First-principles data

r2SCAN with independent particles and HSE06's gap run on CdBe4Te5 (I-4m2, #119) finished: difference in optical absorption threshold between polarizations = 0.38 eV, high-frequency dielectric constant ε_∞ in the independent-particle approximation = 7.08, theoretical maximum solar cell efficiency for a film 500 nm thick = 2.7 %, α at λ = 589 nm = 0.00 per μm
r2SCAN with independent particles and HSE06's gap run on ZnGe4Se5 (R3m, #160) finished: difference in optical absorption threshold between polarizations = 0.00 eV, high-frequency dielectric constant ε_∞ in the independent-particle approximation = 16.39, theoretical maximum solar cell efficiency for a film 30 nm thick = 14.3 %, α at λ = 589 nm = 26.85 per μm